Calculated properties

AlMnSi (space group I4/mmm, no. 139)
functional: PBEsol+SOC
density of states within about 0.2 eV of the Fermi level: 0.749 states/eV per atom

La3NPBi (space group P21/m, no. 11)
functional: GGA-PBEsol
volume: 29.8 Å³/atom